Computed values

We ran r2SCAN on BiInNi2Zr2 in I-42d, No. 122 and found that its B/G is 1.72, its longitudinal sound velocity v_L is 4.95 km/s, its shear-wave speed c_s is 2.83 km/s, its mean sound velocity v_m is 3.15 km/s, its T_D is 347 K and its κ_min is 0.81 W/(m·K).
When CdYbK2As2 in P-4m2, No. 115 is calculated with r2SCAN+rVV10, the B/G is 1.79, the longitudinal sound velocity v_L is 3.28 km/s, the shear-wave speed c_s is 1.86 km/s, the mean sound velocity v_m is 2.06 km/s, the T_D is 201 K and the κ_min is 0.41 W/(m·K).